Simulation summary

Formula & Space group & Theory & Result \\
\hline
Sr2TaSnO6 & P4/mmm & MACE-MPA-0 (machine-learned potential) & volume of the conventional unit cell (Z = 1) 138.8 Å³; volume per atom 13.88 Å³ \\
CoTaTe$_{2}$ & P2$_{1}$/c, #14 & r2SCAN+rVV10 & volume of the conventional unit cell (16 atoms) 365.4 Å³ \\
WNi & P4/mmm & r2SCAN & volume of the conventional unit cell 26.16 Å³; number of formula units Z 1 \\
hafnium silicate & Cmmm, #65 & WC & volume of the conventional unit cell 122.8 Å³; number of formula units Z 2; volume per atom 10.24 Å³ \\
LiSi8 & Pmm2 & r2SCAN & volume of the conventional unit cell 165.6 Å³; number of atoms in the cell 9 \\
RuCu$_{2}$Al & F$\bar{4}$3m, #216 & TPSS & volume of the conventional unit cell 202.5 Å³; number of atoms in the cell 16 \\
K$_{2}$BaFeS$_{4}$ & C2, #5 & r2SCAN & volume of the conventional unit cell 449.4 Å³; number of atoms in the cell 16; volume per atom 28.09 Å³ \\
InB$_{2}$ & P6/mmm, #191 & HSE06 & volume of the conventional unit cell 34.55 Å³; number of formula units Z 1 \\
CoNiCuAl & I$\bar{4}$m2, #119 & SevenNet-l3i5 (machine-learned potential) & volume of the conventional unit cell (Z = 2) 92.55 Å³; volume per atom 11.57 Å³ \\
SnSiC2 & P63mc & MACE-MPA-0 (machine-learned potential) & volume of the conventional unit cell 108.4 Å³; number of atoms in the cell 8 \\
BaPtSb & P-6m2 & PBE & volume of the conventional unit cell (Z = 1) 91.35 Å³ \\
CoNi9 & P21 & r2SCAN & volume of the conventional unit cell (40 atoms) 424.4 Å³ \\
wurtzite AlAs & P63mc & PBEsol & volume of the conventional unit cell 91.65 Å³; number of atoms in the cell 4 \\
Mo$_{2}$Co$_{4}$PtGeSi$_{4}$ & I4mm, #107 & MACE-MPA-0 (machine-learned potential) & volume of the conventional unit cell 292.9 Å³; number of formula units Z 2 \\
BaAuBi & P63/mmc & HSE06 & volume of the conventional unit cell 198.3 Å³; number of formula units Z 2 \\
Mg$_{6}$ZnO$_{7}$ & R$\bar{3}$m, #166 & rigid-ion Morse (force field) & volume of the conventional unit cell (hexagonal axes, 42 atoms) 397.3 Å³ \\